r2SCAN+DMFT at 600 K with a fixed double counting run on Ti2Sn3 (Cmce) finished: magnetic-ion PDOS normalized to the total DOS at the poorer DMFT gap edge (0 when the gap is absent or determined by a wide band) = 0.00 %, electronic heat capacity coefficient by DMFT = 6.45 mJ/(mol K²)
DFT-r2SCAN run on Ga2GeO4F2 (Pnma) finished: constant-volume heat capacity (Cv, 50 K) = 17.1 J/(mol K), constant-volume heat capacity (Cv, 100 K) = 61.2 J/(mol K), constant-volume heat capacity (Cv, 200 K) = 128.7 J/(mol K), constant-volume heat capacity (Cv, 298 K) = 165.6 J/(mol K), constant-volume heat capacity (Cv, 600 K) = 205.2 J/(mol K), constant-volume heat capacity (Cv, 1000 K) = 216.9 J/(mol K)
DFT-r2SCAN run on monoclinic La2Ti2O7 finished: lattice vibrational entropy at 50 K = 16 J/(mol K), lattice vibrational entropy at 100 K = 58 J/(mol K), lattice vibrational entropy at 200 K = 148 J/(mol K), lattice vibrational entropy at 298 K = 227 J/(mol K), lattice vibrational entropy at 600 K = 393 J/(mol K), lattice vibrational entropy at 1000 K = 527 J/(mol K)
DFT-r2SCAN run on Er2SiO4Se (Pbcm) finished: constant-volume heat capacity (Cv, 50 K) = 33.6 J/(mol K), constant-volume heat capacity (Cv, 100 K) = 75.2 J/(mol K), constant-volume heat capacity (Cv, 200 K) = 124.0 J/(mol K), constant-volume heat capacity (Cv, 298 K) = 150.4 J/(mol K), constant-volume heat capacity (Cv, 600 K) = 182.4 J/(mol K), constant-volume heat capacity (Cv, 1000 K) = 192.8 J/(mol K)
DFT-r2SCAN run on Mg3Rh2Ag2 (Cmmm) finished: formation energy relative to the convex hull = 63 meV atom⁻¹, cohesive energy E_c = 3.42 eV/atom, Fermi-level density of states = 0.30 per eV per atom, unenhanced Sommerfeld coefficient γ = 5.04 mJ/(mol K²), density ρ = 7.12 g/cm3
PBEsol+DMFT at 600 K with a fixed double counting run on Ti2VGa (F-43m) finished: magnetic-ion PDOS normalized to the total DOS at the poorer DMFT gap edge (0 when the gap is absent or determined by a wide band) = 0.00 %, electronic heat capacity coefficient by DMFT = 33.2 mJ/(mol K²)
PBEsol+DMFT run on ordered Ta0.5Nb0.5W3 (P4/mmm), +1% isotropic strain within the (001) plane (remark: doubtful: the k-mesh, or the interpolation on it, may be too coarse) finished: Sommerfeld coefficient = 3.496 mJ/(mol K²)
r2SCAN+rVV10 run on Cs2Pu3Se6 (C2/m) finished: formation energy relative to the convex hull = 14 meV atom⁻¹, cohesive energy E_c = 4.40 eV/atom, Fermi-level density of states = 0.69 per eV per atom, unenhanced Sommerfeld coefficient γ = 18.0 mJ/(mol K²), density ρ = 6.21 g/cm3, ΔE_f with SOC = -1.767 eV/atom
r2SCAN+U run on Mg2MnWO6 (R3) finished: lattice vibrational entropy at 50 K = 8 J/(mol K), lattice vibrational entropy at 100 K = 36 J/(mol K), lattice vibrational entropy at 200 K = 108 J/(mol K), lattice vibrational entropy at 298 K = 175 J/(mol K), lattice vibrational entropy at 600 K = 323 J/(mol K), lattice vibrational entropy at 1000 K = 444 J/(mol K)
PBEsol+DMFT at 600 K with a fixed double counting run on Nb10V14GaSn7H2 (Cmmm), double counting: fixed, bands: pbesol, kelvin: 600 finished: magnetic-ion PDOS normalized to the total DOS at the poorer DMFT gap edge (0 when the gap is absent or determined by a wide band) = 0.00 %, electronic heat capacity coefficient by DMFT = 133 mJ/(mol K²)
r2SCAN+U+rVV10 run on Li4MnBr6F (F-43m) finished: formation energy relative to the convex hull = 104 meV atom⁻¹, Fermi-level density of states = 0.33 per eV per atom, unenhanced Sommerfeld coefficient γ = 9.2 mJ/(mol K²), density ρ = 3.20 g/cm3
DFT-r2SCAN run on ScCuAuIn (F-43m) finished: formation energy relative to the convex hull = 58 meV atom⁻¹, cohesive energy E_c = 3.95 eV/atom, Fermi-level density of states = 0.37 per eV per atom, unenhanced Sommerfeld coefficient γ = 3.52 mJ/(mol K²), density ρ = 9.85 g/cm3, ΔE_f with SOC = -0.525 eV/atom
r2SCAN+rVV10, harmonic, at constant volume run on BeInAsTe (R3m) finished: C_V(298 K) from r2SCAN harmonic phonons = 89.6 J/(mol K)
PBEsol+DMFT run on Co6PtPd (P4/mmm), +1.2% [110] uniaxial strain finished: Sommerfeld coefficient = 144.08 mJ/(mol K²)
DFT-r2SCAN run on La3BeScS7 (P63) finished: constant-volume heat capacity (Cv, 50 K) = 68 J/(mol K), constant-volume heat capacity (Cv, 100 K) = 157 J/(mol K), constant-volume heat capacity (Cv, 200 K) = 241 J/(mol K), constant-volume heat capacity (Cv, 298 K) = 269 J/(mol K), constant-volume heat capacity (Cv, 600 K) = 292 J/(mol K), constant-volume heat capacity (Cv, 1000 K) = 296 J/(mol K)
DFT-r2SCAN run on CrRuZn2 (P4mm) finished: formation energy relative to the convex hull = 118 meV atom⁻¹, cohesive energy E_c = 3.18 eV/atom, Fermi-level density of states = 0.16 per eV per atom, unenhanced Sommerfeld coefficient γ = 1.48 mJ/(mol K²), density ρ = 8.74 g/cm3
r2SCAN, harmonic, at constant volume run on MgZrN2 (I41/amd) finished: C_V(298 K) from r2SCAN harmonic phonons = 76.0 J/(mol K)
PBEsol+DMFT run on LaCo2Zn2 (I4/mmm) finished: Sommerfeld coefficient = 12.565 mJ/(mol K²)
r2SCAN+rVV10 run on Rb3Ac2PaS6 (C2/m) finished: formation energy relative to the convex hull = 48 meV atom⁻¹, cohesive energy E_c = 4.95 eV/atom, Fermi-level density of states = 0.55 per eV per atom, unenhanced Sommerfeld coefficient γ = 15.4 mJ/(mol K²), density ρ = 5.09 g/cm3, ΔE_f with SOC = -1.992 eV/atom
DFT-r2SCAN run on RhPt6Cu (P4/mmm) finished: formation energy relative to the convex hull = 4 meV atom⁻¹, cohesive energy E_c = 5.51 eV/atom, Fermi-level density of states = 0.97 per eV per atom, unenhanced Sommerfeld coefficient γ = 18.32 mJ/(mol K²), density ρ = 18.86 g/cm3, ΔE_f with SOC = -0.074 eV/atom
DFT-r2SCAN run on Zr6C2O3N (C2/m) finished: formation energy relative to the convex hull = 66 meV atom⁻¹, cohesive energy E_c = 7.31 eV/atom, Fermi-level density of states = 0.31 per eV per atom, unenhanced Sommerfeld coefficient γ = 8.9 mJ/(mol K²), density ρ = 7.02 g/cm3
r2SCAN, quasi-harmonic to first order, at constant pressure, with the electrons' part, if any run on NiZn2 (Pnma) finished: r2SCAN-calculated heat capacity Cp at 300 K = 74.1 J/(mol K)
DFT-r2SCAN run on pyrochlore-type Pd2In2O7 finished: lattice vibrational entropy at 50 K = 10 J/(mol K), lattice vibrational entropy at 100 K = 44 J/(mol K), lattice vibrational entropy at 200 K = 122 J/(mol K), lattice vibrational entropy at 298 K = 195 J/(mol K), lattice vibrational entropy at 600 K = 355 J/(mol K), lattice vibrational entropy at 1000 K = 488 J/(mol K)
DFT-r2SCAN run on Y2Ge5 (Pmmn) finished: formation energy relative to the convex hull = 38 meV atom⁻¹, cohesive energy E_c = 4.50 eV/atom, Fermi-level density of states = 0.33 per eV per atom, unenhanced Sommerfeld coefficient γ = 5.53 mJ/(mol K²), density ρ = 6.10 g/cm3